First-principles data

Within PET-OMAD-S (machine-learned potential), LaIr₂Si₂ (lanthanum iridium silicide) [Fmmm] is found to have a unit cell volume of 345.0 Å³, a number of atoms in the cell of 20 and a volume per atom of 17.25 Å³.

Within DFT-r2SCAN, LaTaO4 [Cmc21] is found to have a unit cell volume (24 atoms) of 329.0 Å³.

Within DFT-PBE, HfSnW₂N₄O₄ [Cm] is found to have a unit cell volume of 337.2 Å³, a number of atoms in the cell of 24 and a volume per atom of 14.05 Å³.

K2Al2Sb2O7 [P-3m1] was studied in DFT-PBE, where its unit cell volume (Z = 1) equals 234.3 Å³.